DFT results

formula	symmetry	theory	result
monoclinic BaPt₂Sb₂	P2₁/m	r²SCAN	imaginary part of the dielectric constant due to interband transitions at 0.5 eV 49; imaginary part of the dielectric constant due to interband transitions at 0.75 eV 26; imaginary part of the dielectric constant due to interband transitions at 1 eV 28; imaginary part of the dielectric constant due to interband transitions at 1.25 eV 21; imaginary part of the dielectric constant due to interband transitions at 1.5 eV 16; imaginary part of the dielectric constant due to interband transitions at 2 eV 11
orthorhombic MgS₃Sc₂	Pnma	r²SCAN	imaginary part of the dielectric constant due to interband transitions at 3 eV 0.56; imaginary part of the dielectric constant due to interband transitions at 5 eV 6.6
tetragonal AgMg₂Ni	P4/mmm	r²SCAN	imaginary part of the dielectric constant due to interband transitions at 3 eV 7.5; imaginary part of the dielectric constant due to interband transitions at 5 eV 3.6
BaPdSnGe2	I4mm	r²SCAN	imaginary part of the dielectric constant due to interband transitions at 0.5 eV 56; imaginary part of the dielectric constant due to interband transitions at 0.75 eV 23; imaginary part of the dielectric constant due to interband transitions at 1 eV 23; imaginary part of the dielectric constant due to interband transitions at 1.25 eV 18; imaginary part of the dielectric constant due to interband transitions at 1.5 eV 16; imaginary part of the dielectric constant due to interband transitions at 2 eV 15
tetragonal Au₆MgSn	P4/mmm	r²SCAN	imaginary part of the dielectric constant due to interband transitions at 3 eV 7.5; imaginary part of the dielectric constant due to interband transitions at 5 eV 5.1
cubic Cr₃NRh	Pm3̄m	r²SCAN	imaginary part of the dielectric constant due to interband transitions at 0.5 eV 77; imaginary part of the dielectric constant due to interband transitions at 0.75 eV 33; imaginary part of the dielectric constant due to interband transitions at 1 eV 32; imaginary part of the dielectric constant due to interband transitions at 1.25 eV 29; imaginary part of the dielectric constant due to interband transitions at 1.5 eV 31; imaginary part of the dielectric constant due to interband transitions at 2 eV 23
cubic IrZn₇	Fm3̄m	r²SCAN	imaginary part of the dielectric constant due to interband transitions at 3 eV 17; imaginary part of the dielectric constant due to interband transitions at 5 eV 7.7
tetragonal Al₄AuCa₂Zn₃	P4̄m2	r²SCAN	imaginary part of the dielectric constant due to interband transitions at 3 eV 15; imaginary part of the dielectric constant due to interband transitions at 5 eV 4.8
monoclinic Ga₂Mg₃Sr₄	C2/m	r²SCAN	imaginary part of the dielectric constant due to interband transitions at 3 eV 7.2; imaginary part of the dielectric constant due to interband transitions at 5 eV 2.7
orthorhombic BaCuIn₅Pt	Imm2	r²SCAN	imaginary part of the dielectric constant due to interband transitions at 0.5 eV 44; imaginary part of the dielectric constant due to interband transitions at 0.75 eV 45; imaginary part of the dielectric constant due to interband transitions at 1 eV 48; imaginary part of the dielectric constant due to interband transitions at 1.25 eV 45; imaginary part of the dielectric constant due to interband transitions at 1.5 eV 34; imaginary part of the dielectric constant due to interband transitions at 2 eV 24
orthorhombic Pt₃Sb	Cmmm	r²SCAN	imaginary part of the dielectric constant due to interband transitions at 0.5 eV 27; imaginary part of the dielectric constant due to interband transitions at 0.75 eV 26; imaginary part of the dielectric constant due to interband transitions at 1 eV 26; imaginary part of the dielectric constant due to interband transitions at 1.25 eV 29; imaginary part of the dielectric constant due to interband transitions at 1.5 eV 31; imaginary part of the dielectric constant due to interband transitions at 2 eV 33
tetragonal Hf₄NO	I4₁md	r²SCAN	imaginary part of the dielectric constant due to interband transitions at 0.5 eV 37; imaginary part of the dielectric constant due to interband transitions at 0.75 eV 26; imaginary part of the dielectric constant due to interband transitions at 1 eV 21; imaginary part of the dielectric constant due to interband transitions at 1.25 eV 20; imaginary part of the dielectric constant due to interband transitions at 1.5 eV 16; imaginary part of the dielectric constant due to interband transitions at 2 eV 12
orthorhombic Au₃La₂Ni	Pmm2	r²SCAN	imaginary part of the dielectric constant due to interband transitions at 0.5 eV 56; imaginary part of the dielectric constant due to interband transitions at 0.75 eV 37; imaginary part of the dielectric constant due to interband transitions at 1 eV 27; imaginary part of the dielectric constant due to interband transitions at 1.25 eV 24; imaginary part of the dielectric constant due to interband transitions at 1.5 eV 20; imaginary part of the dielectric constant due to interband transitions at 2 eV 13
hexagonal BaCu₃	P6₃/mmc	r²SCAN	imaginary part of the dielectric constant due to interband transitions at 3 eV 6.3; imaginary part of the dielectric constant due to interband transitions at 5 eV 4.4
Sc5Mg2Cu2Ag	P4/mbm	r²SCAN	imaginary part of the dielectric constant due to interband transitions at 0.5 eV 57; imaginary part of the dielectric constant due to interband transitions at 0.75 eV 42; imaginary part of the dielectric constant due to interband transitions at 1 eV 28; imaginary part of the dielectric constant due to interband transitions at 1.25 eV 22; imaginary part of the dielectric constant due to interband transitions at 1.5 eV 18; imaginary part of the dielectric constant due to interband transitions at 2 eV 13
Fe3Zn	Cmmm	r²SCAN	imaginary part of the dielectric constant due to interband transitions at 3 eV 15; imaginary part of the dielectric constant due to interband transitions at 5 eV 6.6
tetragonal AgGa₃La₂Pd₄	P4̄m2	r²SCAN	imaginary part of the dielectric constant due to interband transitions at 3 eV 7.9; imaginary part of the dielectric constant due to interband transitions at 5 eV 6.1
cubic Ca₆NOSn₂	Fm3̄m	r²SCAN	imaginary part of the dielectric constant due to interband transitions at 3 eV 6.8; imaginary part of the dielectric constant due to interband transitions at 5 eV 6.2
monoclinic CLa₆O₅	C2/m	r²SCAN	imaginary part of the dielectric constant due to interband transitions at 0.5 eV 16; imaginary part of the dielectric constant due to interband transitions at 0.75 eV 3.9; imaginary part of the dielectric constant due to interband transitions at 1 eV 1.5; imaginary part of the dielectric constant due to interband transitions at 1.25 eV 0.79; imaginary part of the dielectric constant due to interband transitions at 1.5 eV 0.47; imaginary part of the dielectric constant due to interband transitions at 2 eV 2.7
orthorhombic Ge₂HoNi	Cmcm	r²SCAN	imaginary part of the dielectric constant due to interband transitions at 3 eV 13; imaginary part of the dielectric constant due to interband transitions at 5 eV 11
tetragonal Ba₂Ga₇Ni	P4̄m2	r²SCAN	imaginary part of the dielectric constant due to interband transitions at 3 eV 15; imaginary part of the dielectric constant due to interband transitions at 5 eV 6.7
CGeV₂ MAX phase	-	r²SCAN	imaginary part of the dielectric constant due to interband transitions at 3 eV 15; imaginary part of the dielectric constant due to interband transitions at 5 eV 18
orthorhombic BPd₃	Imm2	r²SCAN	imaginary part of the dielectric constant due to interband transitions at 3 eV 11; imaginary part of the dielectric constant due to interband transitions at 5 eV 5.3
orthorhombic Pd₈Sb₂Ti	Immm	r²SCAN	imaginary part of the dielectric constant due to interband transitions at 0.5 eV 62; imaginary part of the dielectric constant due to interband transitions at 0.75 eV 47; imaginary part of the dielectric constant due to interband transitions at 1 eV 47; imaginary part of the dielectric constant due to interband transitions at 1.25 eV 37; imaginary part of the dielectric constant due to interband transitions at 1.5 eV 37; imaginary part of the dielectric constant due to interband transitions at 2 eV 26